Calculated properties

InSbTe3 in R3m, rhombohedral; PBE+D3(BJ); volume of the conventional unit cell (hexagonal axes) 461.9 Å³; number of atoms in the cell 15
B2 HfRu in Pm-3m; r2SCAN+D4; volume of the conventional unit cell 33.56 Å³; number of atoms in the cell 2
BeZnGe2As4 in I-4; PBEsol; volume of the conventional unit cell (16 atoms) 334.9 Å³
Cs2AlH5 in P4/mmm; SCAN; volume of the conventional unit cell 158.1 Å³; number of atoms in the cell 8; volume per atom 19.76 Å³
KAsF6 in R-3m, rhombohedral; PBEsol; volume of the conventional unit cell (hexagonal axes, Z = 3) 351.8 Å³
Mg4PI5 in P-62m, hexagonal; PET-OMAD-S (machine-learned potential); volume of the conventional unit cell (Z = 1) 340.0 Å³
Ta2NbZrSiGe in Imm2, orthorhombic; PBEsol; volume of the conventional unit cell 415.3 Å³; number of atoms in the cell 24
ZnAgCs2F6 in I4/mmm, tetragonal; r²SCAN; volume of the conventional unit cell (20 atoms) 327.2 Å³; volume per atom 16.36 Å³
ZnSc3InGa4TiO15 in C2; r²SCAN; volume of the conventional unit cell (Z = 4) 1176 Å³
NiO in F-43m, cubic; PET-OMat-S (machine-learned potential); volume of the conventional unit cell (Z = 4) 97.49 Å³; volume per atom 12.19 Å³
AgPd2V in P4/mmm, tetragonal; r²SCAN; volume of the conventional unit cell 59.90 Å³; number of formula units Z 1
Mo2W in C2/m, monoclinic; PBEsol; volume of the conventional unit cell 185.4 Å³; number of formula units Z 4
Pt4IrCeSi in P4/mmm, tetragonal; r²SCAN; volume of the conventional unit cell 116.2 Å³; number of formula units Z 1; volume per atom 16.60 Å³
Na6BaHg2 in P4/mmm; r²SCAN; volume of the conventional unit cell 307.5 Å³; number of formula units Z 1
AlInPAs in P3m1, trigonal; r2SCAN0; volume of the conventional unit cell 95.23 Å³; number of formula units Z 1; volume per atom 23.81 Å³
SiO2 in I-42d, tetragonal; r²SCAN; volume of the conventional unit cell (Z = 4) 178.8 Å³
CaCl2 in Fm-3m, cubic; CHGNet 0.3.0 (machine-learned potential); volume of the conventional unit cell 308.1 Å³; number of atoms in the cell 12
TaBaO3 in Pm-3m, cubic; PBE; volume of the conventional unit cell 69.80 Å³; number of atoms in the cell 5
TaZr2C3 in P-3m1, trigonal; rev-vdW-DF2; volume of the conventional unit cell (6 atoms) 73.99 Å³; volume per atom 12.33 Å³
L12 AlNi3; MEAM (force field); volume of the conventional unit cell (Z = 1) 45.50 Å³
ZnN6 in C2, monoclinic; PBEsol; volume of the conventional unit cell (28 atoms) 395.8 Å³
HfLa2BaO6 in R3, rhombohedral; PBEsol; volume of the conventional unit cell (hexagonal axes) 495.6 Å³; number of formula units Z 3
Sn2ZrS3Se3 in P3m1, trigonal; HSE06+D3(BJ); volume of the conventional unit cell 207.8 Å³; number of atoms in the cell 9; volume per atom 23.09 Å³
Y3Te4 in Pm-3m, cubic; r2SCAN+rVV10; volume of the conventional unit cell 227.2 Å³; number of formula units Z 1; volume per atom 32.45 Å³